Task: estimate the DFT (r2SCAN) result for SmAgPb intermetallic (space group P6$_3$mc, No. 186) (remark: other calculations of this phase find no net moment).
Answer: net moment 5.72 μB/formula unit

Q: What does DFT (PBEsol) give for Sc5Al3 (space group P63/mcm)?
A: The magnetic moment is 0.00 μB per formula unit.

Task: estimate the DFT (r2SCAN) result for cobalt vanadium oxide (CoVO$_3$) (space group Cmcm, No. 63).
Answer: total magnetic moment 4.0 μB per formula unit

Q: What does revPBE+D3 give for β-Ti3Au (space group Pm-3n)?
A: The magnetic moment per formula unit is 0.00 μB.

Task: estimate the DFT (PBEsol) result for bismuth gallium oxide (BiGaO$_3$) (space group R3c, No. 161).
Answer: magnetic moment per formula unit 0.00 μB

Q: What does r2SCAN+rVV10 give for CuPS (space group Pnma)?
A: The magnetic moment is 0.00 μB per formula unit.

Q: What does r2SCAN+U give for potassium sodium nickel oxide (KNa$_2$Ni$_3$O$_6$) (space group C2/m, No. 12)?
A: The magnetic moment per formula unit is 0.00 μB.

Q: What does SOGGA give for Co$_3$Rh$_3$Pt$_2$ intermetallic (space group Pmm2, No. 25) (remark: another spin order may be lower)?
A: The net magnetic moment is 8.29 μB per formula unit.